First-principles data

Calculations on the (010) surface plane of Se2 Te1 Zn3 in Cc, No. 9 (6.1 Å film) with HSE12 yield a surface IP of 6.4 eV. With r²SCAN, we obtain for the (110) surface plane of Cu1 Ga1 S1 Se1 in Cc, No. 9 (Cu-terminated, with Se and Cu beneath, from the bulk band edges) a surface IP of 5.1 eV. Calculations on the (20-1) surface plane of lanthanum oxysulphate in C2/c, No. 15 (terminated by 2 O, with O beneath, from the bulk band edges) with r²SCAN yield a surface IP of 6.6 eV. Calculations on the (11-20) surface plane of Ba5 Fe4 K1 Mg1 O19 Rb1 W2 in P3m1, No. 156 with r²SCAN yield a surface IP of 4.4 eV. With HSE06, we obtain for the (001) surface plane of Ba3 Mo2 O7 in I4/mmm, No. 139 (O-terminated, with Ba beneath, from the bulk band edges) a surface IP of 1.9 eV. Calculations on the (110) surface plane of K2 Mn1 S2 in Ibam, No. 72 (K-terminated, with S beneath, from the bulk band edges) with HSE06 yield a surface IP of 3.1 eV. With r²SCAN, we obtain for the (01-12) surface plane of Ru3 Sb2 Zr2 in R3m, No. 160 (terminated by half a plane of Ru, with 2 Sb beneath, from the bulk band edges) a surface IP of 4.5 eV. With r²SCAN, we obtain for the (111) surface plane of As1 Cu1 Mg1 in P4/nmm, No. 129 a surface IP of 4.4 eV. With r²SCAN, we obtain for the (10-1) surface plane of X1-lanthanum monosilicate (O-terminated, with O and La beneath, from the bulk band edges) a surface IP of 6.5 eV. With HSE06, we obtain for the (001) surface plane of Ba3 Cu2 O10 Pt1 Y2 in C2/m, No. 12 (terminated by half a plane of O, with O beneath, from the bulk band edges) a surface IP of 6.1 eV. With LDA, we obtain for a sheet of Ge2SeTe in Pmc21 (2 layers) (remark: doubtful: the cells may differ in a second way, such as a distortion that only some of them made, so their differences needn't come from the stated change) a surface IP of 4.4 eV. With r²SCAN, we obtain for the (21-1) surface of GeSi15 in P-1 (ending in GeSi15 over GeSi15, from the bulk band edges) a surface IP of 5.1 eV. With r2SCAN+rVV10, we obtain for the (102) surface plane of Ba2 Cl7 Gd1 in P21/c, No. 14 (terminated by 2 Cl, with Cl beneath, from the bulk band edges) a surface IP of 7.7 eV. Calculations on the (0001) surface plane of Gd2 I2 Sn1 in P-3m1, No. 164 with r2SCAN+rVV10 yield a surface IP of 4.4 eV. With r²SCAN, we obtain for the (100) surface of BaTi6O13 in P-1 a surface IP of 7.4 eV. With HSE06, we obtain for the (11-20) surface plane of zinc(II) oxide in P63mc, No. 186 (ZnO-terminated, with ZnO beneath, from the bulk band edges) a surface IP of 6.9 eV. Experimentally, ZnO (zincite, P63mc) has a surface ionisation energy of 7.8 eV (film, nanostructure, nanocrystalline coating, surface not cleaned in vacuum, XPS valence band edge).